Calculated properties

Q: What does PBEsol give for Hf₄Mg₄SbAs₃ (Amm2, No. 38)?
A: The unit cell volume is 490.2 Å³ and the number of formula units Z is 2.

Task: estimate the r2SCAN+rVV10 result for C₁₇H₁₆ClNO (P2₁, No. 4).
Answer: volume of the unit cell (72 atoms) 691.2 Å³ and volume per atom 9.600 Å³

Task: estimate the r2SCAN result for AlZrFe₂ (Fm3̄m, No. 225).
Answer: cell volume V (Z = 4) 236.5 Å³

Q: What does r2SCAN+rVV10 give for Co2WSiGe (Cmcm)?
A: The unit-cell volume is 251.8 Å³, the number of formula units Z is 4 and the volume per atom is 12.59 Å³.

Q: What does LDA give for GaBPAs (P3m1, No. 156)?
A: The unit cell volume (Z = 1) is 65.72 Å³ and the volume per atom is 16.43 Å³.

Task: estimate the PBE result for YGaN2 (P3m1).
Answer: cell volume (Z = 1) 60.58 Å³

Task: estimate the PET-OMat-S (machine-learned potential) result for Hf2AlSi2 (Immm).
Answer: unit cell volume (Z = 2) 168.6 Å³

Task: estimate the AFQMC result for SrSiO3 (Pm-3m).
Answer: unit cell volume (5 atoms) 48.77 Å³

Task: estimate the PBE result for In (C2/m, No. 12).
Answer: cell volume V 56.50 Å³, number of atoms in the cell 2 and volume per atom 28.25 Å³

Task: estimate the r2SCAN+U result for W₂Fe₂O₉ (R3̄c, No. 167).
Answer: conventional cell volume (hexagonal axes, Z = 6) 850.2 Å³

Q: What does LDA give for NiSi₂ (Fm3̄m, No. 225)?
A: The unit-cell volume (Z = 4) is 152.1 Å³.

Q: What does SevenNet-0 (machine-learned potential) give for ZrNbSr₂O₆ (P4/mmm, No. 123)?
A: The unit-cell volume (10 atoms) is 142.6 Å³ and the volume per atom is 14.26 Å³.

Q: What does r2SCAN give for NaYbAs2O7 (C2)?
A: The volume of the conventional unit cell (22 atoms) is 309.1 Å³.

Q: What does r2SCAN+U give for Ba₂VO₆P (Cmcm, No. 63)?
A: The unit cell volume (Z = 4) is 592.0 Å³.

Q: What does r2SCAN give for RbNaMn2N4 (R3)?
A: The volume of the unit cell (hexagonal axes, 24 atoms) is 354.2 Å³.

Q: What does PBEsol give for CoV₅Si₂ (P4̄m2, No. 115)?
A: The unit cell volume (Z = 1) is 96.80 Å³ and the volume per atom is 12.10 Å³.

Q: What does PBEsol give for fcc Ta?
A: The cell volume is 72.88 Å³ and the number of atoms in the cell is 4.

Task: estimate the GAM result for AgYBaSe₃ (Cmcm, No. 63).
Answer: volume of the conventional unit cell 699.9 Å³, number of atoms in the cell 24 and volume per atom 29.16 Å³

Q: What does vdW-DF-cx give for CuPt₂Ir (Pmmm, No. 47)?
A: The unit cell volume (4 atoms) is 56.50 Å³.

Task: estimate the PBEsol result for RhMn₃As (P4̄m2, No. 115).
Answer: cell volume (5 atoms) 84.15 Å³ and volume per atom 16.83 Å³

Task: estimate the r2SCAN result for Ga₂BeSe₄ (I4̄2m, No. 121).
Answer: unit cell volume 315.0 Å³ and number of atoms in the cell 14

Task: estimate the rVV10 result for W₂MoZrTe₈ (Pm, No. 6).
Answer: unit cell volume (12 atoms) 327.9 Å³

Q: What does vdW-DF-C09 give for Ge₃Pb₅O₈ (Imm2, No. 44)?
A: The unit cell volume is 570.6 Å³, the number of formula units Z is 2 and the volume per atom is 17.83 Å³.

Task: estimate the r2SCAN result for K9Pb (P-6m2).
Answer: volume of the unit cell (20 atoms) 1436 Å³

Q: What does r2SCAN+U+rVV10 give for Ni6TiO8 (Fm-3m)?
A: The unit-cell volume (Z = 4) is 581.4 Å³.

Task: estimate the BLYP result for Zr₂Si (I4/mcm, No. 140).
Answer: cell volume V (Z = 4) 243.3 Å³

Task: estimate the LDA result for Cu₂MgSe₂ (P3̄m1, No. 164).
Answer: volume of the unit cell (Z = 1) 84.42 Å³

Task: estimate the PBE+D3(BJ) result for ScSbS3 (C2/m).
Answer: unit cell volume (20 atoms) 416.2 Å³ and volume per atom 20.81 Å³

Task: estimate the r2SCAN result for IrPtCuS₄ (Imma, No. 74).
Answer: volume of the unit cell 487.5 Å³, number of atoms in the cell 28 and volume per atom 17.41 Å³

Q: What does SevenNet-l3i5 (machine-learned potential) give for Sn₆AgAu₂ (C2/m, No. 12)?
A: The unit cell volume (Z = 2) is 451.6 Å³ and the volume per atom is 25.09 Å³.

Q: What does HSE06 give for Al₂Nb (Pmmn, No. 59)?
A: The unit cell volume (Z = 2) is 101.6 Å³.

Task: estimate the r2SCAN result for ullmannite-type IrBiSe.
Answer: unit cell volume (12 atoms) 255.4 Å³ and volume per atom 21.28 Å³